First-principles data

Task: estimate the r2SCAN+rVV10 result for CrB-type LaGa (remark: the magnetic order is undecided).
Answer: total spin moment 0.11 μB/formula unit

Task: estimate the GGA-PBEsol result for Mn2AgZn [P4/mmm].
Answer: magnetic moment 0.00 μB per formula unit

Q: What does r2SCAN+U give for neodymium ferrite [Pnma] (remark: in its own antiferromagnetic order; 4f moments left out)?
A: The net magnetic moment per formula unit is 0.00 μB.

Q: What does GGA-PBE give for beta-BiFeO3 [Pnma] (remark: other calculations of this phase find no net moment)?
A: The magnetic moment is 3.81 μB per formula unit.